DFT results

monoclinic C19H17N (space group P2_1) by r2SCAN+rVV10 → ∂Eg/∂p -18.9 meV/GPa, calculated derivative of the band gap with respect to ln V 0.18 eV, calculated volume deformation potential of the minimum direct band gap 0.14 eV, bulk modulus (K) 9.4 GPa
monoclinic C12H16CaK2N12O16 (space group C2/m) by r2SCAN+rVV10 → ∂Eg/∂p -15.3 meV/GPa, calculated derivative of the band gap with respect to ln V 0.38 eV, calculated volume deformation potential of the minimum direct band gap 0.20 eV, bulk modulus (K) 24.7 GPa
tetragonal Al2Zn5S8 (space group I-4m2) by DFT (r2SCAN) → ∂Eg/∂p 88.4 meV/GPa, calculated derivative of the band gap with respect to ln V -5.81 eV, calculated volume deformation potential of the minimum direct band gap -5.81 eV, bulk modulus (K) 65.7 GPa
monoclinic MoFeLiO4Cl (space group P2_1/m) by r2SCAN+U → ∂Eg/∂p -62.0 meV/GPa, calculated derivative of the band gap with respect to ln V 3.40 eV, calculated volume deformation potential of the minimum direct band gap 3.37 eV, log-log slope of magnetic moment versus volume 0.06, bulk modulus (K) 54.8 GPa
cubic Bi3LaSr3 (space group P2_13) by r2SCAN+rVV10 → ∂Eg/∂p -38.3 meV/GPa, calculated derivative of the band gap with respect to ln V 1.43 eV, calculated volume deformation potential of the minimum direct band gap 1.61 eV, bulk modulus (K) 37.5 GPa
tetragonal PdRb2F5 (space group P4/mmm) by DFT (r2SCAN) → ∂Eg/∂p -12.8 meV/GPa, calculated derivative of the band gap with respect to ln V 0.27 eV, calculated volume deformation potential of the minimum direct band gap 0.24 eV, log-log slope of magnetic moment versus volume 0.22, bulk modulus (K) 21.2 GPa
SrCa2Si3O9 (space group P-1) by DFT (r2SCAN) → ∂Eg/∂p 60.8 meV/GPa, calculated derivative of the band gap with respect to ln V -5.05 eV, calculated volume deformation potential of the minimum direct band gap -5.05 eV, bulk modulus (K) 83.0 GPa
tetragonal Fe2Sr2OS2F2 (space group I4/mmm) by DFT (r2SCAN) → ∂Eg/∂p -5.7 meV/GPa, calculated derivative of the band gap with respect to ln V 0.44 eV, calculated volume deformation potential of the minimum direct band gap 0.44 eV, log-log slope of magnetic moment versus volume 0.11, bulk modulus (K) 76.1 GPa
C26H32N2 (space group P-1) by r2SCAN+rVV10 → ∂Eg/∂p -47.1 meV/GPa, calculated derivative of the band gap with respect to ln V 0.58 eV, calculated volume deformation potential of the minimum direct band gap 0.34 eV, bulk modulus (K) 12.3 GPa
trigonal AlCaLiF6 (space group P-31c) by DFT (r2SCAN) → ∂Eg/∂p 88.1 meV/GPa, calculated derivative of the band gap with respect to ln V -6.58 eV, calculated volume deformation potential of the minimum direct band gap -6.74 eV, bulk modulus (K) 74.7 GPa
monoclinic NiCaH3BP2O10 (space group C2/c) by r2SCAN+U → ∂Eg/∂p 33.4 meV/GPa, calculated derivative of the band gap with respect to ln V -2.65 eV, calculated volume deformation potential of the minimum direct band gap -2.71 eV, log-log slope of magnetic moment versus volume -0.01, bulk modulus (K) 79.4 GPa
monoclinic Pb2TeO5 (space group C2/c) by DFT (r2SCAN) → ∂Eg/∂p 2.9 meV/GPa, calculated derivative of the band gap with respect to ln V -0.23 eV, calculated volume deformation potential of the minimum direct band gap -0.25 eV, bulk modulus (K) 78.3 GPa